compound	symmetry	functional	result
Ga2TaNb2S6	R32, rhombohedral	r2SCAN+rVV10	energy above hull 81 meV/atom; cohesive energy 5.26 eV/atom; states at Fermi level 0.25 per eV per atom; unenhanced Sommerfeld coefficient 6.4 mJ/(mol K²); density 5.13 g/cm³; formation energy with spin-orbit coupling -1.041 eV/atom
YFeNi2	R-3m, rhombohedral	DFT (r2SCAN)	energy above hull 20 meV/atom; cohesive energy 4.78 eV/atom; states at Fermi level 0.48 per eV per atom; unenhanced Sommerfeld coefficient 4.52 mJ/(mol K²); density 7.35 g/cm³
Fr3KCd2F9	P-3m1, trigonal	DFT (r2SCAN)	energy above hull 2 meV/atom; states at Fermi level 0.28 per eV per atom; unenhanced Sommerfeld coefficient 10.1 mJ/(mol K²); density 6.21 g/cm³; formation energy with spin-orbit coupling -2.585 eV/atom
Ag4Zn8Ge	Pmm2	DFT (r2SCAN)	energy above hull 102 meV/atom; cohesive energy 2.03 eV/atom; states at Fermi level 0.28 per eV per atom; unenhanced Sommerfeld coefficient 8.5 mJ/(mol K²); density 8.09 g/cm³